First-principles data

At the DFT-PBEsol level, eta-Hf3N2 in R-3m shows a unit-cell volume (hexagonal axes, Z = 3) of 204.2 Å³.

At the DFT-r2SCAN level, Hf1 O6 Pb2 Ti1 in P4mm, no. 99 shows a unit cell volume of 134.5 Å³, a number of formula units Z of 1 and a volume per atom of 13.45 Å³.